DFT results

[PBE] trigonal neodymium oxysulfide [P-3m1]: unit-cell volume (5 atoms) = 94.30 Å³
[PBEsol] hexagonal ordered ZnTe0.25S0.75 [P63mc]: unit cell volume (16 atoms) = 339.1 Å³, volume per atom = 21.20 Å³
[PET-OMat-S (machine-learned potential)] monoclinic WMo2Ni2 [C2/m]: volume of the unit cell = 138.8 Å³, number of formula units Z = 2
[r2SCAN] cubic Cu3SbS4 [P-43m]: volume of the unit cell = 155.0 Å³, number of atoms in the cell = 8
[r2SCAN+rVV10] orthorhombic AlIrSe3 [Pnma]: unit cell volume (20 atoms) = 464.6 Å³, volume per atom = 23.23 Å³
[r2SCAN] orthorhombic aluminum orthoborate [Imm2]: unit cell volume = 126.5 Å³, number of formula units Z = 2
[r2SCAN] orthorhombic Fe2CuGe2 [Pmma]: unit cell volume = 135.1 Å³, number of atoms in the cell = 10
[HSE06] orthorhombic ZrVCo [Imma] (remark: doubtful: it relaxed to a cell whose proportions differ from the given one's by over 8%): cell volume = 176.7 Å³, number of formula units Z = 4
[PBEsol] monoclinic Cu2ZrSe3 [C2/m]: cell volume = 487.8 Å³, number of atoms in the cell = 24, volume per atom = 20.33 Å³
[r2SCAN] tetragonal In2Sn2BiSb [P-4m2]: conventional cell volume (6 atoms) = 197.8 Å³
[r2SCAN] monoclinic Pd2PtCd2Se8 [C2/m]: unit cell volume = 610.8 Å³, number of atoms in the cell = 26
[r2SCAN+rVV10] FeNiTe [P-3m1] (remark: doubtful): unit-cell volume = 107.2 Å³, number of formula units Z = 2, volume per atom = 17.87 Å³
[r2SCAN] tetragonal tribarium silicate [I4/mcm]: unit cell volume = 600.5 Å³, number of formula units Z = 4
[SevenNet-0 (machine-learned potential)] cubic LuPd4In [F-43m]: unit cell volume = 433.4 Å³, number of formula units Z = 4
[PET-OMAD-S (machine-learned potential)] cubic LaHg3 [Pm-3m]: cell volume = 102.2 Å³, number of formula units Z = 1, volume per atom = 25.55 Å³
[LDA] cubic diamond (carbon): cell volume (8 atoms) = 44.06 Å³, volume per atom = 5.508 Å³